Computed values

Br6F2Os (P2_1/c, monoclinic)
functional: r²SCAN+rVV10
electron effective mass m*: 2.10 m0

Mg4ZnSe5 (R3m)
functional: derived from AMSET without the carriers' screening of phonons (r²SCAN's bands fitted to HSE06's, with spin-orbit coupling), and from the phonons' Boltzmann equation (r²SCAN+rVV10)
n-type zT_max at 900 K with κ_lat extrapolated from 300 K: 0.070

BaPu2Cl8 (Cm)
functional: r²SCAN+U
mean Bader charge on barium atoms: 1.67 e
mean Bader charge on plutonium atoms: 2.10 e
mean Bader charge on chlorine atoms: -0.73 e

BiC4O6Sb (Cm, monoclinic)
functional: rVV10
atomic volume: 13.8 Å3/atom

ordered Mo0.5W1.5Ta (Amm2, orthorhombic)
functional: DFT-PBEsol
aggregate compressional wave velocity VP: 5.043 km s⁻¹
transverse acoustic velocity vT in polycrystalline form: 2.643 km s⁻¹
elastic-constant Debye temperature TD: 348.2 K

Au4BiGeSn2 (I4/mmm, tetragonal)
functional: DFT-r2SCAN
ΔEf: 0.02 eV/atom

CoS6Sc2Sr (Pnma, orthorhombic)
functional: DFT-r2SCAN
atomic volume: 20.4 Å3/atom

Sr2PaN3 (C2/m)
functional: DFT-HSE06
calculated energy gap: 2.36 eV

ThCr2Si2-type As2BaRh2, (101) face, terminated by half a plane of Ba, with Rh beneath
functional: DFT-r2SCAN
E_vac − EF: 2.31 eV

Pt2SrZn9 (I4_1/amd, tetragonal)
functional: DFT-r2SCAN
real part of the relative permittivity at 633 nm: -12
ε″(633 nm): 20

CuN4Zr3 (I4/mmm, tetragonal)
functional: MACE-MPA-0 (machine-learned potential)
atomic volume: 11.8 Å3/atom

ordered BaTe0.5Se0.5 (R-3m, rhombohedral)
functional: r²SCAN+rVV10
elastic modulus c11: 62.2 GPa
elastic modulus c12: 19.3 GPa
elastic modulus c13: 27.0 GPa
elastic modulus c33: 54.5 GPa
elastic modulus c44: 29.9 GPa
elastic modulus c14: 11.1 GPa

Cu2MnS4Si (I-42m, tetragonal)
functional: DFT-HSE06
optical dielectric constant: 5.98
index of refraction: 2.44
birefringence Δn: 0.026
sub-bandgap reflectance: 0.176
electronic dipole polarizability: 21.9 Å³ per formula unit

OSeSr2 (P2_1/c, monoclinic)
functional: r²SCAN+rVV10
effective electron mass at 7° to the ab-plane normal: 0.35 m0
electron effective mass at 7° from the a axis: 0.39 m0
electron effective mass along [010]: 0.43 m0

F6GaInMg (P312, trigonal)
functional: DFT-r2SCAN
highest thickness-shear piezoelectric coupling K²: 0.8 %
largest thin-film piezoelectric coefficient e31,f: 0.18 C/m2
maximum harvesting FOM (e31,f)²/(ε_0ε_r): 0.42 GPa

In4NiPd (I4/mcm, tetragonal)
functional: DFT-r2SCAN
average volume of nickel atoms by Bader partitioning: 14.5 Å^3
average volume of palladium atoms by Bader partitioning: 19.9 Å^3
average volume of indium atoms by Bader partitioning: 20.9 Å^3